crystal & space group & theory & result \\
\hline
tetragonal MgRb2SiS4 & No. 82 & r2SCAN+rVV10 & unit-cell volume (16 atoms) 425.6 Å³ \\
Pd4Si3Ge & Pm & r2SCAN & volume of the unit cell 120.9 Å³; number of formula units Z 1; volume per atom 15.11 Å³ \\
B2 GaRu & - & PET-OMat (a learned potential that was trained on PBE), at its own relaxed structure and not DFT's & unit cell volume (Z = 1) 27.84 Å³; volume per atom 13.92 Å³ \\
ScAlN2 & P-3m1 & PBEsol & volume of the unit cell 117.1 Å³; number of formula units Z 3 \\